## TeSe5 in C2, Se vacancy, site 4c at 0.11 0.61 0.34
r²SCAN+rVV10 with HSE06 band edges results
remark: further charges may be stable
PL FWHM (300 K, hole capture, initial charge -2): 0.28 eV

## BeCd₄S₅ in I4̄, Cd-site vacancy (V_Cd)
r²SCAN with HSE06 band edges results
remark: further charges may be stable
300 K emission peak width (FWHM) for capture of a CBM electron by the -1 charge state: 0.39 eV

## Ca₂P₂S₆ in P2₁/c, As-for-S substitution (As_S), 4e site (0.27, 0.69, 0.95)
r²SCAN with HSE06 band edges results
300 K emission peak width (FWHM) for capture of a CBM electron by the 0 charge state: 0.44 eV

## hafnium silicate in I4₁/amd, interstitial Na (Naᵢ)
r²SCAN with HSE06 band edges results
PL FWHM (300 K, hole capture, initial charge 0): 0.54 eV

## trigonal yttrium oxyfluoride, O-site vacancy (V_O)
HSE06 results
remark: further charges may be stable
PL FWHM (300 K, hole capture, initial charge +1): 0.79 eV

## scandium vanadate in Cmcm, vanadium-on-Sc antisite
r²SCAN with HSE06 band edges results
remark: further charges may be stable
PL FWHM (300 K, hole capture, initial charge 0): 0.62 eV

## ordered ZnTe₀.₂₅Se₀.₇₅ in R3m, Te-site vacancy (V_Te)
r²SCAN+rVV10 with HSE06 band edges results
PL FWHM (300 K, hole capture, initial charge -2): 0.32 eV

## aluminum nitride, P-for-N substitution (P_N)
r²SCAN with HSE06 band edges results
300 K emission peak width (FWHM) for capture of a CBM electron by the +1 charge state: 0.57 eV

## MgSe₃Zn₂ in Cc, Se interstitial (Seᵢ)
r²SCAN with HSE06 band edges results
remark: further charges may be stable
300 K emission peak width (FWHM) for capture of a CBM electron by the +1 charge state: 0.30 eV

## Ca4NiO6 in R-3c, N on O's site
r²SCAN with HSE06 band edges results
PL FWHM (300 K, hole capture, initial charge -1): 0.45 eV

## olivine-type Mg₂S₄Si in Pnma, Mg-site vacancy (V_Mg), 4c lattice site at (0.23, 0.25, 0.49) in reduced coordinates
r²SCAN with HSE06 band edges results
remark: further charges may be stable
300 K emission peak width (FWHM) for capture of a CBM electron by the -1 charge state: 0.39 eV

## ordered Hf₀.₈₇₅Ti₀.₁₂₅O₂ in P1, F-for-O substitution (F_O), 1a position with (x, y, z) = (0.35, 0.71, 0.39)
r²SCAN with HSE06 band edges results
remark: further charges may be stable
PL FWHM (300 K, hole capture, initial charge 0): 0.60 eV